Ca2Zn7In in P-4m2
functional: PET-MAD-S 1.6 (machine-learned potential)
shear modulus (VRH average): 22.68 GPa
E_Hill: 59.96 GPa
single-crystal elastic constant C11: 89.11 GPa
single-crystal elastic constant C12: 27.95 GPa
single-crystal elastic constant C13: 49.35 GPa
single-crystal elastic constant C33: 75.11 GPa

Cs2BiF6 in P-3m1
functional: SevenNet-0 (machine-learned potential)
shear modulus (VRH average): 7.54 GPa
E_Hill: 19.48 GPa
single-crystal elastic constant C11: 30.54 GPa
single-crystal elastic constant C12: 12.36 GPa
single-crystal elastic constant C13: 10.06 GPa
single-crystal elastic constant C33: 19.19 GPa

InGa2AlP3Sb in Cm
functional: PET-OMAD-S (machine-learned potential)
shear modulus (VRH average): 33.91 GPa
E_Hill: 87.02 GPa
frequency of the highest optical mode at Γ in the computed cell: 387.2 cm-1
ΔE_mix vs. R3m In3AlP3Sb and R3m Ga3AlP3Sb: 11.34 meV atom⁻¹
ν_VRH: 0.283
Vickers hardness (empirical model): 5.121 GPa

Nb2VMo in Fm-3m
functional: SevenNet-0 (machine-learned potential)
shear modulus (VRH average): 29.26 GPa
E_Hill: 83.75 GPa
single-crystal elastic constant C11: 262.8 GPa
single-crystal elastic constant C12: 172.7 GPa
single-crystal elastic constant C44: 21.77 GPa
ν_VRH: 0.431

TiSnPt2S8 in C2/m
functional: PET-OMAD-S+D3(BJ) (machine-learned potential)
shear modulus (VRH average): 28.86 GPa
E_Hill: 72.95 GPa
ν_VRH: 0.264
longitudinal wave speed c_L in a polycrystal: 3.893 km s⁻¹
shear sound speed (polycrystalline): 2.205 km s⁻¹
Debye temperature derived from elastic moduli: 273.8 K

CaMgAuSi2 in I-4m2, on the lattice of SrMgAuSi2
functional: MACE-MPA-0 (machine-learned potential)
shear modulus (VRH average): 28.97 GPa
E_Hill: 73.36 GPa
single-crystal elastic constant C11: 96.83 GPa
single-crystal elastic constant C12: 16.34 GPa
single-crystal elastic constant C13: 33.56 GPa
single-crystal elastic constant C33: 116.9 GPa

Hg3Zn3S2Se4 in Cm
functional: Stillinger-Weber (force field)
shear modulus (VRH average): 26.06 GPa
E_Hill: 69.18 GPa
ν_VRH: 0.327
longitudinal wave speed c_L in a polycrystal: 3.897 km s⁻¹
shear sound speed (polycrystalline): 1.975 km s⁻¹
Debye temperature derived from elastic moduli: 227.2 K

KNaSrCaBr6 in R3
functional: r²SCAN
shear modulus (VRH average): 7.72 GPa
E_Hill: 20.62 GPa
single-crystal elastic constant C11: 30.83 GPa
single-crystal elastic constant C12: 16.92 GPa
single-crystal elastic constant C13: 16.68 GPa
single-crystal elastic constant C33: 27.18 GPa

LaYSi2 in Amm2
functional: MACE-MPA-0 (machine-learned potential)
shear modulus (VRH average): 46.61 GPa
E_Hill: 114.2 GPa
frequency of the highest optical mode at Γ in the computed cell: 312.6 cm-1
ΔE_mix vs. Cmcm LaSi and Cmcm YSi: 36.64 meV atom⁻¹
ν_VRH: 0.225
longitudinal wave speed c_L in a polycrystal: 5.149 km s⁻¹

Ti4CuRh in P4/mmm
functional: SevenNet-0 (machine-learned potential)
shear modulus (VRH average): 27.55 GPa
E_Hill: 77.56 GPa
single-crystal elastic constant C11: 170.7 GPa
single-crystal elastic constant C12: 135.6 GPa
single-crystal elastic constant C13: 122.4 GPa
single-crystal elastic constant C33: 159.8 GPa

HfSiC2 in P6_3mc
functional: PET-OMAD-S+D3(BJ) (machine-learned potential)
shear modulus (VRH average): 59.11 GPa
E_Hill: 159.5 GPa
single-crystal elastic constant C11: 287.0 GPa
single-crystal elastic constant C12: 109.3 GPa
single-crystal elastic constant C13: 130.3 GPa
single-crystal elastic constant C33: 272.6 GPa

ordered Ga0.2Al0.8N in Immm
functional: PET-OMAD-S (machine-learned potential)
shear modulus (VRH average): 194.6 GPa
E_Hill: 466.4 GPa
ν_VRH: 0.198
longitudinal wave speed c_L in a polycrystal: 10.35 km s⁻¹
shear sound speed (polycrystalline): 6.351 km s⁻¹
Debye temperature derived from elastic moduli: 1022 K